formula & space group & functional & hyperbolic spectral bandwidth Δ(ħω) [eV] & mean ε2 over 800–2500 nm (interband only, no Drude term) \\
\hline
Al$_{5}$IrCa & P4/mmm & DFT (r2SCAN) & 0.00 & 29 \\
AlZn$_{2}$Ni$_{5}$B$_{2}$ & P4/mbm & DFT (r2SCAN) & 0.00 & 42 \\
CuPdScY & Amm2 & DFT (r2SCAN) & 0.00 & 42 \\
LaYZn2Ge2 & P63/mmc & DFT (r2SCAN) & 0.05 & 21 \\
Pd$_{3}$TiSc$_{2}$ & Cmmm & DFT (r2SCAN) & 0.00 & 28 \\
Ga$_{3}$In$_{4}$Ba$_{2}$Ge & P$\bar{4}$m2 & DFT (r2SCAN) & 0.00 & 30 \\
LaSeS & P4/nmm & DFT (r2SCAN) & 1.84 & 0.30 \\
Zn$_{4}$Au$_{3}$PtSr$_{2}$ & P$\bar{4}$m2 & DFT (r2SCAN) & 0.00 & 40 \\